Computed values

Crystal; Symmetry; Method; Result
Cl6LiReTl; #163; r²SCAN+rVV10; "mean net atomic charge of Li from Bader analysis 0.91 e; mean net atomic charge of Tl from Bader analysis 0.80 e; mean net atomic charge of Re from Bader analysis 1.84 e; mean net atomic charge of Cl from Bader analysis -0.59 e"
AuBa2PdSr6; #225; r2SCAN meta-GGA; "mean net atomic charge of Ba from Bader analysis 0.35 e; mean net atomic charge of Pd from Bader analysis -2.58 e; mean net atomic charge of Au from Bader analysis -2.36 e"
Ni12SnSb3; P4/mmm; r2SCAN meta-GGA; "mean net atomic charge of Ni from Bader analysis -0.13 e; mean net atomic charge of Sn from Bader analysis 0.56 e; mean net atomic charge of Sb from Bader analysis 0.32 e"
C6H3ClF3NO; P21/c; r²SCAN+rVV10; "mean net atomic charge of C from Bader analysis 0.67 e; mean net atomic charge of H from Bader analysis 0.27 e; mean net atomic charge of O from Bader analysis -1.25 e; mean net atomic charge of N from Bader analysis -1.34 e; mean net atomic charge of Cl from Bader analysis -0.21 e; mean net atomic charge of F from Bader analysis -0.67 e"